Simulation summary

GGA-PBEsol run on Mg8ScPt6 in R-3, neutral C interstitial, 30-atom cell finished: DOS near E_F (about ±0.4 eV) = 0.388 states/eV per atom
r²SCAN run on PdCd4Au2 in P-4m2 finished: DOS near E_F (about ±0.4 eV) = 0.320 states/eV per atom
optB88-vdW run on Ba2IrPt3Ge4 in P-4m2, Cs substituting for Ba, 1 in 8 (remark: doubtful: the cells may differ in a second way, such as a distortion that only some of them made, so their differences needn't come from the stated change) finished: DOS near E_F (about ±0.4 eV) = 0.554 states/eV per atom
rev-vdW-DF2 run on WTiSe3Te in P3m1, -3% biaxial strain in the (0001) plane finished: DOS near E_F (about ±0.4 eV) = 0.435 states/eV per atom, strain energy E_s = 19.77 meV per atom, average in-plane stress (σ_xx + σ_yy)/2 (tensile > 0) = -4.621 GPa
LDA run on monoclinic CrTiTaC3 in Cm finished: DOS near E_F (about ±0.4 eV) = 0.391 states/eV per atom, spin polarization ratio near the Fermi energy = 1.42 %, highest spin moment of any atom = 0.945 μB
HISS run on tetragonal Au4Al in I4/m finished: DOS near E_F (about ±0.4 eV) = 0.222 states/eV per atom
WC run on tetragonal Ru2Co8In5Ga in I4/mmm finished: DOS near E_F (about ±0.4 eV) = 0.953 states/eV per atom, spin polarization ratio near the Fermi energy = -24.06 %, highest spin moment of any atom = 1.489 μB
LDA run on hexagonal Mn5Ni in P63/mmc finished: DOS near E_F (about ±0.4 eV) = 1.475 states/eV per atom, spin polarization ratio near the Fermi energy = 14.30 %, highest spin moment of any atom = 1.724 μB